DFT results

We ran r²SCAN+rVV10 on Br6 K1 Sb1 (P42/m, no. 84) and found that its field gradient Vzz (K) is 0.141 ×10²¹ V/m², its field gradient's asymmetry (K) is 0.00, its quadrupole coupling size (K) is 0.205 MHz, its highest NQR line (K) is 0.103 MHz, its field gradient Vzz (Sb) is 2.44 ×10²¹ V/m² and its field gradient's asymmetry (Sb) is 0.06. We ran r²SCAN + spin-orbit coupling on electrons in B1 Ca3 N3 (P4/mmm, no. 123) (remark: The undoped crystal's own electrons and holes change the coefficient by 10 μV/K or more up to 10¹⁸ per cm³ at 900 K, and the second set's often at heavier doping and lower temperature too. Those values hang on the gap, and on giving electrons and holes the same relaxation time. r2SCAN usually makes a gap too narrow. HSE06 gives these bands a gap of 1.32 eV) and found that its highest power factor over relaxation time (with a coefficient of at least 100 microvolt per K, 300 K) is 2.6 ×10¹⁰ W/(m K² s) and its highest power factor over relaxation time (with a coefficient of at least 100 microvolt per K, 600 K) is 9.1 ×10¹⁰ W/(m K² s).